[HSE] wurtzite GaN, (Cd_Ga + F_N) complex: binding energy (positive if they attract) (Fermi level at the valence band's top) = 1.11 eV, binding energy (positive if they attract) (Fermi level at mid-gap) = 1.58 eV, binding energy (positive if they attract) (Fermi level at the conduction band's bottom) = 0.79 eV, binding energy (positive if they attract) (between neutral defects) = 3.28 eV
[PBEsol+SOC] La2Au6Si3 (P-62m, No. 189): root mean square Fermi speed = 0.41 ×10⁶ m/s, coupling weighted logarithmic mean phonon energy = 9.3 meV, coupling weighted root mean square phonon energy = 17 meV, lambda times mean square phonon energy = 150 meV², phonon energy below which half of lambda lies = 8.6 meV, highest phonon energy = 44 meV
[r²SCAN] SrCa(CO3)2 (C2/c, No. 15): bulk modulus = 72 GPa
[r²SCAN] WRuB4 (P-6m2, No. 187): density of states within about 0.2 eV of the Fermi level = 0.311 states/eV per atom
[GGA-PBEsol] Zr2TiVN4 (I4/mmm, No. 139) (remark: not the ground state): bulk modulus = 260 GPa
[r²SCAN+U] LiYMo3O8 (P3m1, No. 156): formation energy = -2.38 eV/atom
[r²SCAN+U] BaSm2NiO5 (Immm, No. 71): field gradient Vzz (Ba) = -10.0 ×10²¹ V/m², field gradient's asymmetry (Ba) = 0.95, quadrupole coupling size (Ba) = 57.1 MHz, highest NQR line (Ba) = 32.6 MHz, field gradient Vzz (Ni) = -12.5 ×10²¹ V/m², field gradient's asymmetry (Ni) = 0.05
[r²SCAN+rVV10] C5H7N3O3 (P2_1/c, No. 14): mean Bader charge (C) = 0.32 e, mean Bader charge (H) = 0.29 e, mean Bader charge (O) = -0.59 e, mean Bader charge (N) = -0.61 e
[r²SCAN] Sc4AgZnAl2 (R-3m): theoretical band gap = 0.00 eV
[r²SCAN+rVV10] PtO2(010) on top of Si(110): work of separation = 4.76 J/m², shortest distance across = 1.63 Å, interface dipole = 2.73 eV
[r²SCAN+U+rVV10] RbBiMnCl6 (P-31c, No. 163): electrons per atom (filled shells, Rb 4p) = 6.0, band centre from the valence band top (filled shells, Rb 4p) = -8.95 eV, electrons per atom (filled shells, Bi 6s) = 2.0, band centre from the valence band top (filled shells, Bi 6s) = -8.95 eV, electrons per atom (filled shells, Bi 6p) = 1.8, electrons per atom (filled shells, Mn 3d) = 5.2
[HSE] Sc6Sb5Se (C2/m, No. 12): density of states within about 0.4 eV of the Fermi level = 0.202 states/eV per atom
[r²SCAN] Y3MgAg3In2 (Amm2): formation energy = -0.44 eV/atom
[r²SCAN+rVV10] a-Al0.71Mg0.29O1.355 (remark: a learned potential made the glass): Cahill-Pohl minimum thermal conductivity at 300 K = 1.4 W/(m K), Cahill-Pohl minimum thermal conductivity at high temperature = 1.9 W/(m K), longitudinal speed of sound = 7.92 km/s, transverse speed of sound = 4.33 km/s
[HSE] Li2ScUS4 (P2/m): theoretical band gap = 0.00 eV
[r²SCAN+D3] awaruite (FeNi3): elastic constant C33 = 307 GPa, elastic constant C44 = 153 GPa, elastic constant C66 = 153 GPa; vs observed: C44 124 GPa (298 K)
[r²SCAN] La3IrPd2 (Cmmm, No. 65): reflectance (450 nm) = 49 %, reflectance (550 nm) = 53 %, reflectance (633 nm) = 49 %, reflectance (650 nm) = 49 %
[GGA-PBEsol] Fe3Sn (P6_3/mmc, No. 194), +0.5% uniaxial strain along [1-100]: mean transverse strain = -0.147 %
[r²SCAN and r²SCAN+rVV10] CsErSiS4 (P212121): largest Pockels coefficient = 0.70 pm/V, largest n3r = 6.10 pm/V, largest n3r over the permittivity along the field = 0.65 pm/V
[r²SCAN] K2ZnO2 (Ibam, No. 72): volume = 16.7 Å³/atom
[HSE06+D3] S (Cmcm, No. 63): theoretical band gap = 2.05 eV; vs observed: S (native sulfur, Fddd): band gap 2.6 eV (approximate)
[r²SCAN] NdPt2B (P6_222, No. 180): width of hyperbolic range = 0.00 eV, mean interband ε2 from 800 to 2500 nm = 34
[r²SCAN] Sr2Pt4ZnAl3 (P-4m2): mean Bader charge (Sr) = 1.43 e, mean Bader charge (Pt) = -2.17 e, mean Bader charge (Zn) = 0.34 e, mean Bader charge (Al) = 1.82 e
[HSE] Co2RhS4 (C2/m): sizes of the largest moments within atomic spheres (Co) = 0.48 μB, sizes of the largest moments within atomic spheres (Rh) = 0.10 μB